Calculated properties

Task: estimate the r2SCAN+rVV10 result for a-Al–Mg–O (32.6 at.% Al, 9.2 at.% Mg and 58.2 at.% O) (remark: a learned potential made the glass; this method failed its lab check; its conductivities tend to be low).
Answer: vibrational thermal conductivity at 600 K in the Allen–Feldman model 1.84 W m-1 K-1

Task: estimate the r2SCAN+rVV10 result for amorphous Hf51Zr25Al14Ti10 oxide (remark: a learned potential made the glass; this method failed its lab check; its conductivities tend to be low).
Answer: vibrational thermal conductivity at 600 K in the Allen–Feldman model 1.09 W m-1 K-1